{"formula": "RuCo3B5", "sg": "Cmcm, No. 63", "case": "pair: Co Ru", "xc": "a learned potential", "minimum ΔE_swap for one atom pair (MLIP energies and geometries, no DFT relaxation) [eV]": -0.03, "MLIP energy of the most stable alternative ordering relative to the crystal (smallest cells, or any cell if clearly below the crystal, relaxed with the MLIP but not DFT) [meV/atom]": 10}